DFT results

formula; symmetry; method; result
C2Si5Sn3; Cm, no. 8; PBEsol; "volume of the unit cell 370.5 Å³; number of formula units Z 2; volume per atom 18.53 Å³"
Bi4Cd3Mg3; P3m1, no. 156; r2SCAN; "volume of the unit cell 284.1 Å³; number of formula units Z 1"
Cd2Cs2KMg2RbSb4; Fmm2, no. 42; PBEsol+D3(BJ); "volume of the unit cell 1525 Å³; number of formula units Z 4"
BaMgSTe; R3m, no. 160; SevenNet-l3i5+D3(BJ) (machine-learned potential); "volume of the unit cell (hexagonal axes) 337.8 Å³; number of atoms in the cell 12"
Cu2RuW; Amm2, no. 38; HSE03+SOC; "volume of the unit cell 212.3 Å³; number of formula units Z 4"
LaN2OTa; Fmmm, no. 69; r2SCAN+rVV10; "volume of the unit cell (40 atoms) 521.6 Å³; volume per atom 13.04 Å³"
Br5ClRb2Zr; I4mm, no. 107; PBEsol; volume of the unit cell (18 atoms) 586.3 Å³
B2TaW2; P4/mbm, no. 127; LDA; "volume of the unit cell 115.6 Å³; number of atoms in the cell 10"
HgN2; C2/m; PBEsol; volume of the unit cell (Z = 2) 153.4 Å³
AlFe3Zr2; P63/mmc, no. 194; r2SCAN+rVV10; volume of the unit cell (12 atoms) 181.6 Å³
Rh5Sb3; Cmmm, no. 65; HISS; "volume of the unit cell 253.8 Å³; number of atoms in the cell 16; volume per atom 15.86 Å³"
As7GaIn6; R3m, no. 160; PBEsol; volume of the unit cell (hexagonal axes, Z = 3) 1153 Å³
Bi2CaTl; P4/mmm, no. 123; r2SCAN; volume of the unit cell (4 atoms) 121.7 Å³
AlB2Ga2P5; Cm, no. 8; PBEsol; volume of the unit cell (20 atoms) 327.1 Å³
Al5NbNiTi; P2, no. 3; PET-OMat-S (machine-learned potential); "volume of the unit cell 122.8 Å³; number of atoms in the cell 8; volume per atom 15.35 Å³"
AsCu3Se4; P-43m, no. 215; vdW-DF3-opt2; "volume of the unit cell 173.0 Å³; number of atoms in the cell 8"